r2SCAN meta-GGA gives Ru2WSi (space group P4/mmm, #123) a modulus of rigidity (G) of 159 GPa, a tensile modulus of 408 GPa, a Poisson ratio (ν) of 0.28, a density ρ of 12.8 g/cm³, an inverse volume compressibility of 312 GPa and an elastic anisotropy index Aᵁ of 0.22.

HSE06 hybrid DFT gives BaCO3 (space group Pmmn, #59) a theoretical electronic band gap of 6.47 eV.

r2SCAN+rVV10 shifted to the HSE06 gap gives GaSiSe3 (space group P-31m, #162) a theoretical energy difference ΔE (absorption onset minus band gap) of 0.62 eV, an absorption threshold for vertical transitions at α = 10 μm⁻¹ of 2.35 eV, a direct contribution to the absorption coefficient at 589 nm of 0.29 per μm and a theoretical maximum power conversion efficiency of a 0.5 μm thick solar cell from direct absorption of 13.2 %.

r2SCAN+rVV10 predicts that Rb10Se4S (space group I4/m) has a modulus of rigidity (G) of 6.7 GPa, a tensile modulus of 17.7 GPa, a Poisson ratio (ν) of 0.32, a density ρ of 3.21 g/cm³, an inverse volume compressibility of 16.8 GPa and an elastic anisotropy index Aᵁ of 0.08.

HSE06 hybrid DFT gives ordered TaGe0.75Sn0.25 (space group Pm, #6) an average volume per atom of 19.0 A^3/atom.

r2SCAN with the coupling to phonons gives LiCu (space group R-3m, #166) (spin-orbit: if heavy) a Sommerfeld coefficient γ (r2SCAN, SOC-corrected where applicable) of 2.13 mJ/(mol K²).

HSE06 with spin–orbit coupling gives electrons in CsBePO4 (space group Pnma, #62) a S at carrier concentration 1e+18 cm⁻³ and T = 600 K of -486 μV K⁻¹, a S at carrier concentration 1e+19 cm⁻³ and T = 600 K of -291 μV K⁻¹ and a S at carrier concentration 1e+20 cm⁻³ and T = 600 K of -120 μV K⁻¹.

r2SCAN meta-GGA gives ScNiSi (space group Pnma, #62) an unscreened Drude plasma frequency ħω_p of 3.37 eV, a minimum principal-axis bare plasma energy ħω_p,min of 2.42 eV, a lowest plasmon energy ħω_pl of 16.99 eV, an opaque-surface solar absorptance α_sol of 49 %, a fraction of daylight transmitted by a 10-nm-thick film of 29 % and a spectral width of the hyperbolic regime of 0.00 eV.

r2SCAN meta-GGA gives MgTi2Pd3 (space group P4/mmm, #123) a net magnetic moment μ of 0.00 μ_B/atom.

DFT-LDA predicts that Cr6PdGa (space group Pm-3) has a density of states N(E) averaged over approximately EF ± 0.2 eV of 0.944 states/eV per atom.

r2SCAN+rVV10 gives Ba3GaBi (space group C2/m, #12) a spin polarization at the Fermi level of -67 %.

r2SCAN meta-GGA gives Zr2Be2Cd (space group Cmmm, #65) a mean Bader atomic volume of zirconium of 16.6 Å³, a mean Bader atomic volume of beryllium of 9.4 Å³ and a mean Bader atomic volume of cadmium of 26.9 Å³.

r2SCAN meta-GGA gives LaPd2Al9 (space group I41/amd) a reflectivity (450 nm) of 63 %, a reflectivity (550 nm) of 64 %, a reflectivity (633 nm) of 67 % and a reflectivity (650 nm) of 68 %.

HSE06 hybrid DFT gives Zr8Zn3CdO2 (space group P1, #1) a theoretical electronic band gap of 0.00 eV.

r2SCAN+rVV10 predicts that FeScGeSe5 (space group P-1) has a largest atom-resolved magnetic moment of 3.30 μB, a spontaneous magnetization of 0.00 T and an energetic preference for ferromagnetism over the lowest-lying alternative ordering of -328 meV per magnetic atom.

r2SCAN meta-GGA predicts that Ag5AuF8 (space group I-4) has a static k value of 10.0.